| formula | space group | method | remark | result |
|---|---|---|---|---|
| Cu5 Sb1 Zr1 | #123 | AM05 | - | unit cell volume (7 atoms) 110.8 Å³; volume per atom 15.83 Å³ |
| Hf1 P4 Zr3 | #156 | r²SCAN | - | volume of the conventional unit cell 148.0 Å³; number of atoms in the cell 8 |
| HfTi2SnC4 | P3m1 | BEEF-vdW | - | volume of the conventional unit cell (Z = 1) 116.9 Å³ |
| Ge1 Si5 W3 | #44 | PBE | - | unit cell volume (18 atoms) 251.9 Å³; volume per atom 13.99 Å³ |
| Al1 Cu3 Ni2 O6 | #12 | r²SCAN | - | volume of the conventional unit cell (Z = 2) 244.5 Å³ |
| Ir3 W2 Zn1 | #123 | LDA | - | conventional cell volume (6 atoms) 83.98 Å³; volume per atom 14.00 Å³ |
| Na2Li3CuO4 | C2/m | r²SCAN | - | unit cell volume 218.0 Å³; number of atoms in the cell 20 |
| KInSn2 | I-42d | r²SCAN | - | unit cell volume (Z = 8) 1037 Å³ |
| Ga1 S4 V1 | #63 | PBEsol | - | cell volume V 485.3 Å³; number of formula units Z 4 |
| Cs1 F6 Ti1 Tl1 | #149 | r²SCAN | - | conventional cell volume (Z = 1) 200.9 Å³; volume per atom 22.32 Å³ |
| Cu2 S3 Se1 Sn1 Zn1 | #9 | PBEsol | - | unit cell volume (32 atoms) 649.7 Å³ |
| MnNi4 | I4/m | PBEsol | - | unit cell volume 105.6 Å³; number of atoms in the cell 10 |
| Cr12 Si1 Sn3 | #202 | HISS | - | cell volume (64 atoms) 794.9 Å³; volume per atom 12.42 Å³ |
| Au1 K1 Na2 O2 | #44 | MACE-MPA-0 (machine-learned potential) | - | unit cell volume (12 atoms) 255.3 Å³ |
| Cl1 Eu2 O4 Pa1 | #123 | HSE06 | - | unit cell volume 136.6 Å³; number of formula units Z 1; volume per atom 17.08 Å³ |
| Lu5Si3 | P63/mcm | PBE | - | unit cell volume (16 atoms) 360.8 Å³ |
| Rh2 Y1 Zn4 | #136 | PBEsol | - | unit cell volume (14 atoms) 223.0 Å³ |
| Fe1 Ni3 Pt1 | #63 | PBEsol | - | cell volume V (20 atoms) 232.0 Å³ |
| Ag1 Al1 Au1 | #160 | PBEsol | - | unit-cell volume (hexagonal axes) 147.6 Å³; number of atoms in the cell 9 |
| Br3 Hg2 Te1 | #12 | r2SCAN+rVV10 | - | unit cell volume 770.6 Å³; number of formula units Z 4; volume per atom 32.11 Å³ |
| Ba2 Bi1 Nb1 O6 | #225 | r²SCAN | - | unit-cell volume 637.2 Å³; number of formula units Z 4; volume per atom 15.93 Å³ |
| O5 Ta2 | #12 | PBEsol | doubtful: it relaxed to a cell whose proportions differ from the given one's by over 8% | volume of the conventional unit cell (14 atoms) 242.9 Å³ |
| CuAuSn8 | C222 | PET-OMat-S (machine-learned potential) | - | cell volume V 511.5 Å³; number of formula units Z 2 |
| Cu2InAlO4 | P-3m1 | PBEsol | - | cell volume 94.09 Å³; number of formula units Z 1 |
| Cu1 O4 Ru1 | #30 | r2SCAN+rVV10 | - | conventional cell volume 118.6 Å³; number of formula units Z 2 |
| Mg2 Na3 Np1 O6 | #12 | r²SCAN | - | cell volume V 283.0 Å³; number of atoms in the cell 24 |
| Ag2 Ca3 Sn1 | #123 | LDA | - | volume of the conventional unit cell (6 atoms) 143.1 Å³ |
| zinc-blende SiSn | - | rev-vdW-DF2 | - | volume of the unit cell 225.1 Å³; number of formula units Z 4 |
| O23 Rb6 Si10 | #38 | r²SCAN | - | cell volume (78 atoms) 1250 Å³; volume per atom 16.02 Å³ |
| La1 Li6 P4 Y1 | #10 | PBE | - | unit-cell volume (12 atoms) 203.1 Å³; volume per atom 16.93 Å³ |
| Ge1 P6 Si2 Zn3 | #157 | r²SCAN | - | volume of the conventional unit cell (12 atoms) 233.0 Å³ |
| Ge2 Si1 Sn1 | #156 | PBE | - | unit cell volume 207.2 Å³; number of atoms in the cell 8; volume per atom 25.90 Å³ |